Q: What does r2SCAN give for Li-doped ZnTe (10^19.4 cm⁻³) grown at 300 °C with an anion share of 1 (remark: in holes, at the solubility limit)?
A: The doping limit in cm⁻³ (log10) is 19.34.

Q: What does r²SCAN give for Tl<sub>5</sub>Se<sub>4</sub> in P-3m1, no. 164?
A: The net spin moment is 0.00 μB per atom.